First-principles data

Calculations on CsAgSeBr₆ [P312, No. 149] with r2SCAN+rVV10 yield a distance to the convex hull of 101 meV atom⁻¹, a cohesive energy (E_coh) of 2.32 eV per atom and a density ρ of 3.89 g/cc.
Calculations on LiMnPO₄ [Pnma, No. 62] with r2SCAN+U yield a distance to the convex hull of 0.0 meV atom⁻¹ and a density ρ of 3.46 g/cc. As measured, it has a density of 3.34 g/cm³ (lithiophilite, printed as specific gravity).
With r2SCAN+U, we obtain for Fe₃TiV₂(PO₄)₆ [P1, No. 1] a distance to the convex hull of 45 meV atom⁻¹ and a density ρ of 3.41 g/cc.
Calculations on Sr₂NpTiO₆ [C2/m, No. 12] with r2SCAN yield a distance to the convex hull of 53 meV atom⁻¹, a cohesive energy (E_coh) of 6.36 eV per atom, a density ρ of 6.65 g/cc and a SOC-corrected formation energy of -3.387 eV per atom.
With r2SCAN+rVV10, we obtain for BaPt₂Se₃ [P4₁2₁2, No. 92] a distance to the convex hull of 38 meV atom⁻¹, a cohesive energy (E_coh) of 4.78 eV per atom, a density ρ of 7.91 g/cc and a SOC-corrected formation energy of -0.991 eV per atom.
With r2SCAN+U, we obtain for CaPuO₄ [R3̄m, No. 166] a distance to the convex hull of 34 meV atom⁻¹ and a density ρ of 7.64 g/cc.
With r2SCAN+rVV10, we obtain for Ba₈As₅F [I4̄, No. 82] a distance to the convex hull of 36 meV atom⁻¹, a cohesive energy (E_coh) of 4.05 eV per atom and a density ρ of 5.22 g/cc.
Calculations on C₆N₄S₂Cl₂ [P2₁/c, No. 14] with r2SCAN+rVV10 yield a distance to the convex hull of 260 meV atom⁻¹, a cohesive energy (E_coh) of 5.13 eV per atom and a density ρ of 2.09 g/cc.
With r2SCAN, we obtain for pinchite (Hg₅O₄Cl₂) a distance to the convex hull of 0.0 meV atom⁻¹, a cohesive energy (E_coh) of 2.01 eV per atom, a density ρ of 8.93 g/cc and a SOC-corrected formation energy of -0.527 eV per atom. Experiment gives it a density of 9.26 g/cm³ (pinchite, X-ray density).
Calculations on C7H8Br2 [P-1] with r2SCAN+rVV10 yield a distance to the convex hull of 122 meV atom⁻¹, a cohesive energy (E_coh) of 4.50 eV per atom and a density ρ of 2.09 g/cc.
With r2SCAN, we obtain for FeCr₂Se₄ [C2/m, No. 12] a distance to the convex hull of 23 meV atom⁻¹, a cohesive energy (E_coh) of 3.80 eV per atom and a density ρ of 5.81 g/cc. Experiment gives FeCr2Se4 (C2/m) a density of 5.71 g/cm³ (monoclinic, NiAs-related, X-ray).
Calculations on C₂₂H₁₄N₄O₄ [P1̄, No. 2] with r2SCAN+rVV10 yield a distance to the convex hull of 414 meV atom⁻¹, a cohesive energy (E_coh) of 5.26 eV per atom and a density ρ of 1.49 g/cc.
With r2SCAN, we obtain for Ba7Ir(BO3)6 [R-3] a distance to the convex hull of 2 meV atom⁻¹, a cohesive energy (E_coh) of 6.23 eV per atom, a density ρ of 5.32 g/cc and a SOC-corrected formation energy of -2.807 eV per atom.
With r2SCAN+U, we obtain for MgZrV₂O₆ [P1, No. 1] a distance to the convex hull of 75 meV atom⁻¹ and a density ρ of 4.82 g/cc.
With r2SCAN+U, we obtain for KMnPO4·H2O [Pmn21] a distance to the convex hull of 0.0 meV atom⁻¹ and a density ρ of 2.99 g/cc.
With r2SCAN, we obtain for Ba2H3At [P-3m1] a distance to the convex hull of 0.0 meV atom⁻¹, a density ρ of 5.50 g/cc and a SOC-corrected formation energy of -0.948 eV per atom.
Calculations on Rb₆CrP₄ [P6₃mc, No. 186] with r2SCAN+rVV10 yield a distance to the convex hull of 34 meV atom⁻¹, a cohesive energy (E_coh) of 2.49 eV per atom and a density ρ of 3.10 g/cc.
Calculations on ordered Mg₀.₁₂₅Zn₀.₈₇₅O [P3m1, No. 156] with r2SCAN yield a distance to the convex hull of 12 meV atom⁻¹, a cohesive energy (E_coh) of 3.96 eV per atom and a density ρ of 5.36 g/cc.
Calculations on SrHgGa₂Cl₈ [R3̄, No. 148] with r2SCAN+rVV10 yield a distance to the convex hull of 70 meV atom⁻¹, a cohesive energy (E_coh) of 3.22 eV per atom, a density ρ of 3.47 g/cc and a SOC-corrected formation energy of -1.608 eV per atom.
Calculations on YF₃ [P6₃/mmc, No. 194] with r2SCAN yield a distance to the convex hull of 67 meV atom⁻¹, a cohesive energy (E_coh) of 6.11 eV per atom and a density ρ of 5.25 g/cc. In the lab, YF3 (Pnma) shows a cohesive energy of 6.14 eV per atom (heats of formation). In the lab, YF3 (orthorhombic YF3 type, Pnma) shows a density of 5.069 g/cm³ (X-ray density, X-ray diffraction).
With r2SCAN+U, we obtain for BaYb₂NiO₅ [Immm, No. 71] a distance to the convex hull of 21 meV atom⁻¹, a density ρ of 8.66 g/cc and a SOC-corrected formation energy of -2.916 eV per atom.
With r2SCAN, we obtain for LaCu2AlS4 [I222] a distance to the convex hull of 78 meV atom⁻¹, a cohesive energy (E_coh) of 4.65 eV per atom and a density ρ of 4.44 g/cc.
Calculations on La₂OsO₅ [I4/m, No. 87] with r2SCAN yield a distance to the convex hull of 0.0 meV atom⁻¹, a cohesive energy (E_coh) of 6.61 eV per atom, a density ρ of 7.52 g/cc and a SOC-corrected formation energy of -2.840 eV per atom.
Calculations on Rb₂MgSiS₄ [Fddd, No. 70] with r2SCAN+rVV10 yield a distance to the convex hull of 58 meV atom⁻¹, a cohesive energy (E_coh) of 3.93 eV per atom and a density ρ of 2.58 g/cc.